Calculated properties

With PBEsol+DMFT, we obtain for HfNbSe2Te2 in C2/m a Sommerfeld constant of 8.484 mJ/(mol K²).
With PBEsol+DMFT, we obtain for MoCuFeAl in P4mm a Sommerfeld constant of 7.188 mJ/(mol K²).
With PBEsol+DMFT, we obtain for the (010) V5Mn6Si surface in Cmmm (6.0 Å thick layer) a Sommerfeld constant of 51.65 mJ/(mol K²).
With PBEsol+DMFT, we obtain for VNi3Se4 in P-43m a Sommerfeld constant of 46.216 mJ/(mol K²).
Calculations on Ti6W5Al in Immm (ε_[100] = +3%, uniaxial) with PBEsol+DMFT yield a Sommerfeld constant of 29.66 mJ/(mol K²).
With PBEsol+DMFT, we obtain for CaCo2P2 in P4/nmm a Sommerfeld constant of 9.380 mJ/(mol K²).
With PBEsol+DMFT, we obtain for the (10-10) La3Pt2NiSn3 surface in P-62m (6.6 Å thick layer) a Sommerfeld constant of 18.063 mJ/(mol K²).
Calculations on TaNb2Au6 in R-3m (P = 6 GPa) with PBEsol+DMFT yield a Sommerfeld constant of 6.777 mJ/(mol K²).
With PBEsol+DMFT, we obtain for TiCr2Co9 in P4/mmm a Sommerfeld constant of 35.69 mJ/(mol K²).
With PBEsol+DMFT, we obtain for Ti2Cd in I4/mmm a Sommerfeld constant of 6.255 mJ/(mol K²).
Calculations on Ti2InN in P6_3/mmc with PBEsol+DMFT yield a Sommerfeld constant of 7.340 mJ/(mol K²).
With PBEsol+DMFT, we obtain for SrNiGaGe2 in I4mm (on the lattice of SrNiSnGe2) a Sommerfeld constant of 4.045 mJ/(mol K²).
Calculations on CoPtCu3 in Cm with PBEsol+DMFT yield a Sommerfeld constant of 60.25 mJ/(mol K²).
With PBEsol+DMFT, we obtain for CaLaNi4As4 in P4/mmm a Sommerfeld constant of 12.63 mJ/(mol K²).
Calculations on V2AlC in R-3m with PBEsol+DMFT yield a Sommerfeld constant of 10.560 mJ/(mol K²). As measured, V2AlC (MAX phase, P63/mmc) has a Sommerfeld coefficient of 9.08 mJ/(mol K²) (low-temperature heat capacity).
With PBEsol+DMFT, we obtain for the (100) CaIrNiP2 surface in I-4m2 (3.9 Å thick layer) a Sommerfeld constant of 8.195 mJ/(mol K²).